{"compound": "Mn2Fe3SnP6O24", "space_group": "P1", "method": "r2SCAN+U", "mean Bader atomic volume of manganese [Å3]": 10.6, "mean Bader atomic volume of iron [Å3]": 7.6, "mean Bader atomic volume of tin [Å3]": 9.5, "mean Bader atomic volume of phosphorus [Å3]": 2.8, "mean Bader atomic volume of oxygen [Å3]": 15.4}
{"compound": "BSF", "space_group": "Amm2", "method": "HSE06", "calculated electronic band gap [eV]": 3.60}
{"compound": "In6PtGe2", "space_group": "P-62m", "method": "r²SCAN", "spectral width of the indefinite-permittivity range [eV]": 0.00, "⟨ε_2^inter⟩ (800–2500 nm)": 79}
{"compound": "CdMg2SeS2", "space_group": "Cmc21", "system": "nitrogen substitutional on sulfur (N_S)", "method": "DD-RSH-CAM", "transition level ε(3+/2+) measured from the VBM [eV]": 0.02, "transition level ε(3+/2+) measured down from the CBM [eV]": 4.26, "transition level ε(0/-) measured from the VBM [eV]": 1.55, "transition level ε(0/-) measured down from the CBM [eV]": 2.73}
{"compound": "(10-11)-oriented NiMnSe2O8 surface", "space_group": "P-3m1", "system": "top layer a half layer of Ni, then 2 O, from the bulk band edges", "method": "HSE06", "surface electron affinity χ [eV]": 5.23}
{"compound": "CuTiGe", "space_group": "Pnma", "method": "r²SCAN", "phonon energy ħω below which 50% of the resistivity ρ(77 K) arises [meV]": 14}
{"compound": "kyawthuite (BiSbO4)", "space_group": "C2/c", "system": "at 600 K", "method": "r²SCAN", "frequency at 50% cumulative lattice thermal conductivity [cm⁻¹]": 56, "frequency at 90% cumulative lattice thermal conductivity [cm⁻¹]": 248}
{"compound": "Am2Be2GeO7", "space_group": "P-421m", "method": "r²SCAN", "electron band mass [mₑ]": 12.00}
{"compound": "LaAg5F8", "space_group": "I-4m2", "method": "HSE06", "electronic dielectric constant": 2.94, "RI": 1.72, "birefringence Δn": 0.012, "reflectivity below the band gap": 0.070, "electronic polarisability [Å³ per formula unit]": 20.1}
{"compound": "Tl2LiRb3F9", "space_group": "P-3m1", "method": "r²SCAN", "visible transmittance T_vis at a film thickness of 10 nm [%]": 95, "spectral width of the indefinite-permittivity range [eV]": 0.78, "⟨ε_2^inter⟩ (800–2500 nm)": 0.95}
{"compound": "IrCu8", "space_group": "I4/mmm", "method": "r²SCAN", "unit-cell parameter a [angstrom]": 7.634, "length of lattice vector c [angstrom]": 3.662, "density [g/cm3]": 10.90, "average nearest-neighbor distance [angstrom]": 2.517}
{"compound": "AgSi2P3", "space_group": "Cc", "method": "r2SCAN+rVV10", "density [g/cm3]": 3.70, "energy relative to competing phases [meV per atom]": 8, "crystal binding energy relative to isolated atoms [eV per atom]": 4.05}
{"compound": "V5Co8", "space_group": "R-3m", "method": "PBEsol+DMFT", "max. long-lived d moment (PM state) [μB]": 0.554, "largest instantaneous d-shell magnetic moment [μB]": 1.897, "m*/m_band": 1.585}
{"compound": "(131)-oriented NiYSi3 surface", "space_group": "Cmmm", "method": "r²SCAN", "remark": "on (131), next to Ni", "H2 dissociation barrier relative to the adsorbed molecule at the r2SCAN level [eV]": 0.17, "H2 dissociation TS energy (r2SCAN) [eV]": -0.29}
{"compound": "C20S2F14", "space_group": "C2/m", "method": "r2SCAN+rVV10", "formation energy [eV per atom]": -0.77}
{"compound": "NaP4N7", "space_group": "Pmn21", "method": "r2SCAN shifted to the HSE06 gap", "index of refraction along a at a wavelength of 589 nm": 1.98, "index of refraction for b-polarized light (589 nm)": 1.94, "refractive index at 589 nm for light polarized along c": 1.95}
{"compound": "Au4YP2F", "space_group": "Cmmm", "method": "r2SCAN+rVV10", "density [g/cm3]": 8.71, "energy relative to competing phases [meV per atom]": 281, "crystal binding energy relative to isolated atoms [eV per atom]": 4.28, "electronic density of states at the Fermi level N(E_F) [per eV per atom]": 0.19}
{"compound": "(010)-oriented MgCa2Sb2 surface", "space_group": "Cmc21", "system": "top layer Ca, then Sb, from the bulk band edges", "method": "r2SCAN+rVV10", "surface ionisation energy [eV]": 3.50}
{"compound": "Ir4MnTi3", "space_group": "P4/mmm", "method": "r²SCAN", "μ_Mn [μB]": 3.97, "μ_Ir [μB]": 0.42}
{"compound": "Sc4GeCSb", "space_group": "Cmcm", "method": "r²SCAN", "calculated electronic band gap [eV]": 0.00}
{"compound": "(001)-oriented ordered Cd0.125Zn0.875O surface", "space_group": "Cm", "method": "r²SCAN", "γ_surf [J m-2]": 1.03}
{"compound": "In5MgCa2", "space_group": "I4/mmm", "method": "r²SCAN", "optical dielectric constant (real part, 633 nm)": -26, "Im(ε) at 633 nm": 16}
{"compound": "CuLu2O4", "space_group": "Cmce", "system": "using the La2CuO4 cell parameters", "method": "GGA-PBEsol", "lowest ω_opt(Γ) (< 0 if imaginary) [cm⁻¹]": -190.2}
{"compound": "Ho21Cs6S34Cl", "space_group": "C2/m", "method": "r2SCAN+rVV10", "remark": "4f levels left out", "calculated smallest valence-to-conduction band separation at the same k-point [eV]": 2.20}